[r²SCAN] Cr₄LaSe₈ (R3̄m, No. 166), at 300 kelvin: cubic anharmonic force as a percentage of the harmonic force at classical thermal displacements = 19, 100 × τ_4ph⁻¹/τ_total⁻¹ for heat-carrying modes = 6, percentage of κ_lat carried by phonon coherences = 4
[r²SCAN] F₇SnY (P2₁/c, No. 14), at 300 kelvin: cubic anharmonic force as a percentage of the harmonic force at classical thermal displacements = 18, 100 × τ_4ph⁻¹/τ_total⁻¹ for heat-carrying modes = 13, percentage of κ_lat carried by phonon coherences = 24
[r²SCAN] B₄CuHo₂O₁₀ (P2₁/c, No. 14), at 600 kelvin: cubic anharmonic force as a percentage of the harmonic force at classical thermal displacements = 16, 100 × τ_4ph⁻¹/τ_total⁻¹ for heat-carrying modes = 9, percentage of κ_lat carried by phonon coherences = 23
[r²SCAN] O₄Rb₂Zn₃ (C2/c, No. 15), at 300 kelvin: cubic anharmonic force as a percentage of the harmonic force at classical thermal displacements = 23, 100 × τ_4ph⁻¹/τ_total⁻¹ for heat-carrying modes = 8, percentage of κ_lat carried by phonon coherences = 12
[r²SCAN] Ca₂P₂Se₆ (P2₁/c, No. 14), at 600 kelvin: cubic anharmonic force as a percentage of the harmonic force at classical thermal displacements = 25, 100 × τ_4ph⁻¹/τ_total⁻¹ for heat-carrying modes = 23, percentage of κ_lat carried by phonon coherences = 39
[r²SCAN] As₄Ga₂SiZn (I4̄2m, No. 121), at 300 kelvin: cubic anharmonic force as a percentage of the harmonic force at classical thermal displacements = 16, 100 × τ_4ph⁻¹/τ_total⁻¹ for heat-carrying modes = 9, percentage of κ_lat carried by phonon coherences = 0.00
[r2SCAN+U] MgO₆Ti₂V (R3, No. 146), at 300 kelvin: cubic anharmonic force as a percentage of the harmonic force at classical thermal displacements = 16, 100 × τ_4ph⁻¹/τ_total⁻¹ for heat-carrying modes = 3, percentage of κ_lat carried by phonon coherences = 3
[r2SCAN+rVV10] SeSi₂ (Cmcm, No. 63), at 300 kelvin: cubic anharmonic force as a percentage of the harmonic force at classical thermal displacements = 15, 100 × τ_4ph⁻¹/τ_total⁻¹ for heat-carrying modes = 13, percentage of κ_lat carried by phonon coherences = 0.00
[r2SCAN+U] FeO₆V₂ (C2/m, No. 12), at 300 kelvin: cubic anharmonic force as a percentage of the harmonic force at classical thermal displacements = 15, 100 × τ_4ph⁻¹/τ_total⁻¹ for heat-carrying modes = 8, percentage of κ_lat carried by phonon coherences = 10
[r2SCAN+rVV10] skippenite (Bi2TeSe2) (R-3m), at 600 K: cubic anharmonic force as a percentage of the harmonic force at classical thermal displacements = 30, 100 × τ_4ph⁻¹/τ_total⁻¹ for heat-carrying modes = 13, percentage of κ_lat carried by phonon coherences = 17
[r²SCAN] LiRaS₃Y (Cmcm, No. 63), at 300 kelvin: cubic anharmonic force as a percentage of the harmonic force at classical thermal displacements = 18, 100 × τ_4ph⁻¹/τ_total⁻¹ for heat-carrying modes = 9, percentage of κ_lat carried by phonon coherences = 5
[r²SCAN] half-Heusler PbPdZr (F4̄3m, No. 216), at 300 kelvin: cubic anharmonic force as a percentage of the harmonic force at classical thermal displacements = 15, 100 × τ_4ph⁻¹/τ_total⁻¹ for heat-carrying modes = 4, percentage of κ_lat carried by phonon coherences = 0.00
[r²SCAN] In₂PbS₄ (Pnma, No. 62), at 300 kelvin: cubic anharmonic force as a percentage of the harmonic force at classical thermal displacements = 19, 100 × τ_4ph⁻¹/τ_total⁻¹ for heat-carrying modes = 17, percentage of κ_lat carried by phonon coherences = 35
[r2SCAN+U] Mn₂O₆Zn (P3̄1m, No. 162), at 600 kelvin: cubic anharmonic force as a percentage of the harmonic force at classical thermal displacements = 23, 100 × τ_4ph⁻¹/τ_total⁻¹ for heat-carrying modes = 13, percentage of κ_lat carried by phonon coherences = 15
[r²SCAN] AgZn2GaS4 (I-42m), at 300 K: cubic anharmonic force as a percentage of the harmonic force at classical thermal displacements = 21, 100 × τ_4ph⁻¹/τ_total⁻¹ for heat-carrying modes = 24, percentage of κ_lat carried by phonon coherences = 3
[r²SCAN] cubic sodium sulfide, at 300 kelvin: cubic anharmonic force as a percentage of the harmonic force at classical thermal displacements = 26, 100 × τ_4ph⁻¹/τ_total⁻¹ for heat-carrying modes = 17, percentage of κ_lat carried by phonon coherences = 2
[r2SCAN+rVV10] AsBaS₄Tl (P2₁/m, No. 11), at 300 kelvin: cubic anharmonic force as a percentage of the harmonic force at classical thermal displacements = 19, 100 × τ_4ph⁻¹/τ_total⁻¹ for heat-carrying modes = 23, percentage of κ_lat carried by phonon coherences = 23
[r²SCAN] MgTi2O5 (Cmcm), at 600 K: cubic anharmonic force as a percentage of the harmonic force at classical thermal displacements = 21, 100 × τ_4ph⁻¹/τ_total⁻¹ for heat-carrying modes = 33, percentage of κ_lat carried by phonon coherences = 32
[r²SCAN] infinite-layer CaCuO₂, at 300 kelvin: cubic anharmonic force as a percentage of the harmonic force at classical thermal displacements = 18, 100 × τ_4ph⁻¹/τ_total⁻¹ for heat-carrying modes = 14, percentage of κ_lat carried by phonon coherences = 3
[r2SCAN+U] FeMnO₈P₂ (Pmn2₁, No. 31), at 600 kelvin: cubic anharmonic force as a percentage of the harmonic force at classical thermal displacements = 18, 100 × τ_4ph⁻¹/τ_total⁻¹ for heat-carrying modes = 16, percentage of κ_lat carried by phonon coherences = 25
[r2SCAN+U] CrF₄Na (P2₁/c, No. 14), at 300 kelvin: cubic anharmonic force as a percentage of the harmonic force at classical thermal displacements = 19, 100 × τ_4ph⁻¹/τ_total⁻¹ for heat-carrying modes = 17, percentage of κ_lat carried by phonon coherences = 27
[r2SCAN+U] Ba₂O₆TaW (Fm3̄m, No. 225), at 300 kelvin: cubic anharmonic force as a percentage of the harmonic force at classical thermal displacements = 15, 100 × τ_4ph⁻¹/τ_total⁻¹ for heat-carrying modes = 8, percentage of κ_lat carried by phonon coherences = 3
[r2SCAN+U] Co₂FeO₆Sn (R3, No. 146), at 300 kelvin: cubic anharmonic force as a percentage of the harmonic force at classical thermal displacements = 14, 100 × τ_4ph⁻¹/τ_total⁻¹ for heat-carrying modes = 3, percentage of κ_lat carried by phonon coherences = 2
[r2SCAN+U] MnTa2O6 (Pbcn), at 600 K: cubic anharmonic force as a percentage of the harmonic force at classical thermal displacements = 21, 100 × τ_4ph⁻¹/τ_total⁻¹ for heat-carrying modes = 7, percentage of κ_lat carried by phonon coherences = 23
[r²SCAN] lanthanum dititanate (C2/m, No. 12), at 600 kelvin: cubic anharmonic force as a percentage of the harmonic force at classical thermal displacements = 22, 100 × τ_4ph⁻¹/τ_total⁻¹ for heat-carrying modes = 22, percentage of κ_lat carried by phonon coherences = 26
[r²SCAN] Li2CN2 (I4/mmm), at 600 K: cubic anharmonic force as a percentage of the harmonic force at classical thermal displacements = 24
[r²SCAN] purple plague (AuAl2) (Fm-3m), at 300 K: cubic anharmonic force as a percentage of the harmonic force at classical thermal displacements = 20, 100 × τ_4ph⁻¹/τ_total⁻¹ for heat-carrying modes = 17, percentage of κ_lat carried by phonon coherences = 1
[r²SCAN] Ca₂ClO₄V (Pbcm, No. 57), at 300 kelvin: cubic anharmonic force as a percentage of the harmonic force at classical thermal displacements = 15, 100 × τ_4ph⁻¹/τ_total⁻¹ for heat-carrying modes = 11, percentage of κ_lat carried by phonon coherences = 26
[r²SCAN] BaO₃Sn₂ (Cmcm, No. 63), at 300 kelvin: cubic anharmonic force as a percentage of the harmonic force at classical thermal displacements = 21, 100 × τ_4ph⁻¹/τ_total⁻¹ for heat-carrying modes = 19, percentage of κ_lat carried by phonon coherences = 15
[r²SCAN] AlIn₂O₆Sc (R3, No. 146), at 600 kelvin: cubic anharmonic force as a percentage of the harmonic force at classical thermal displacements = 20, 100 × τ_4ph⁻¹/τ_total⁻¹ for heat-carrying modes = 7, percentage of κ_lat carried by phonon coherences = 11
[r²SCAN] C₄Y₃ (P4/mnc, No. 128), at 300 kelvin: cubic anharmonic force as a percentage of the harmonic force at classical thermal displacements = 16, 100 × τ_4ph⁻¹/τ_total⁻¹ for heat-carrying modes = 9, percentage of κ_lat carried by phonon coherences = 14
[r2SCAN+rVV10] BaMn2Bi2 (I4/mmm), at 300 K: cubic anharmonic force as a percentage of the harmonic force at classical thermal displacements = 23, 100 × τ_4ph⁻¹/τ_total⁻¹ for heat-carrying modes = 17, percentage of κ_lat carried by phonon coherences = 3